{"formula": "PbSnTl₂S₃", "sg": "Cm", "xc": "mBEEF", "electron band mass [mₑ]": 0.23}
{"formula": "Zn₂CdMgO₄", "sg": "P4̄2m", "xc": "DFT-r2SCAN", "electron band mass [mₑ]": 0.22}
{"formula": "C₅H₁₁NO₅S", "sg": "P1̄", "xc": "r2SCAN+rVV10", "electron band mass [mₑ]": 1.80}
{"formula": "AmCrSrBaO₆", "sg": "C2/c", "xc": "r2SCAN+U", "electron band mass [mₑ]": 2.30}
{"formula": "PtSeO₄", "sg": "Cmcm", "case": "under 7.5 GPa", "xc": "r2SCAN+rVV10", "electron band mass [mₑ]": 0.54}
{"formula": "MgLa2GeO6", "sg": "R-3", "xc": "TM", "electron band mass [mₑ]": 1.46}
{"formula": "CO2", "sg": "Cmce", "case": "at 1 GPa", "xc": "DFT-r2SCAN", "electron band mass [mₑ]": 0.70}
{"formula": "NbLiNaCl₆", "sg": "P3̄1c", "xc": "r2SCAN+rVV10", "electron band mass [mₑ]": 4.30}
{"formula": "ordered BeSe₀.₄Te₀.₆", "sg": "I4̄m2", "xc": "sX-LDA", "electron band mass [mₑ]": 0.39}
{"formula": "Ga₆Te₅Se", "sg": "Cm", "xc": "PBEsol+D3(BJ)", "electron band mass [mₑ]": 0.21}
{"formula": "MgAgLiF₄", "sg": "Imma", "xc": "DFT-r2SCAN", "electron band mass [mₑ]": 0.67}
{"formula": "Te2SeSO8", "sg": "Cm", "case": "-1.6% uniaxial strain along [100]", "xc": "DFT-r2SCAN", "electron band mass [mₑ]": 0.56}
{"formula": "TaGdPb₂O₆", "sg": "C2/m", "xc": "DFT-r2SCAN", "electron band mass [mₑ]": 0.37}
{"formula": "ZnCoC4N4Se4", "sg": "I-4", "xc": "DFT-HSE06", "electron band mass [mₑ]": 1.62}
{"formula": "HfGeSi₂O₈", "sg": "Immm", "xc": "DFT-r2SCAN", "electron band mass [mₑ]": 0.39}
{"formula": "GaYCu₂S₄", "sg": "I4̄", "xc": "DFT-PBEsol", "electron band mass [mₑ]": 0.27}
{"formula": "Cs₂In₂Te₆O₁₆", "sg": "P1̄", "xc": "DFT-r2SCAN", "electron band mass [mₑ]": 3.70}
{"formula": "Bi₂TlLiO₆", "sg": "R3", "xc": "DFT-r2SCAN", "electron band mass [mₑ]": 0.74}
{"formula": "MgTiS3", "sg": "C2/c", "case": "on the lattice of MgSiS3", "xc": "DFT-r2SCAN", "electron band mass [mₑ]": 2.05}
{"formula": "Cd₃STe₂", "sg": "Imm2", "case": "ε_biax = -3% in the (001) plane", "xc": "WC", "electron band mass [mₑ]": 0.07}
{"formula": "PbCa₂Cl₆", "sg": "C2/m", "xc": "rVV10", "electron band mass [mₑ]": 0.83}
{"formula": "PtAgNaBr₆", "sg": "P312", "xc": "r2SCAN+rVV10", "electron band mass [mₑ]": 1.39}
{"formula": "C₁₉H₁₅N₃O₃", "sg": "P1̄", "xc": "r2SCAN+rVV10", "electron band mass [mₑ]": 7.30}
{"formula": "KLiMnI4", "sg": "I-4", "xc": "r2SCAN+U+rVV10", "electron band mass [mₑ]": 2.10}
{"formula": "Sc₂NiS₄", "sg": "C2/m", "xc": "optB86b-vdW", "remark": "not the ground state; doubtful", "electron band mass [mₑ]": 4.50}
{"formula": "SrFe(PO4)2", "sg": "P-1", "xc": "r2SCAN+U", "electron band mass [mₑ]": 11.00}
{"formula": "C₄H₁₀N₄S₂", "sg": "P2₁/c", "xc": "r2SCAN+rVV10", "electron band mass [mₑ]": 2.50}
{"formula": "TmNd₃Tl₄S₈", "sg": "R3̄m", "xc": "r2SCAN+rVV10", "electron band mass [mₑ]": 0.91}
{"formula": "C5Cl3MnO5Sn", "sg": "P21/c", "case": "+1% biaxial strain in the (001) plane", "xc": "rVV10", "electron band mass [mₑ]": 1.82}
{"formula": "Sc₂Se₂S", "sg": "C2/m", "xc": "DFT-r2SCAN", "electron band mass [mₑ]": 1.00}
{"formula": "PbGe3O8", "sg": "C2/m", "xc": "SCAN", "electron band mass [mₑ]": 0.18}
{"formula": "TbGdRb₂Te₄", "sg": "P3̄m1", "xc": "r2SCAN+rVV10", "electron band mass [mₑ]": 0.59}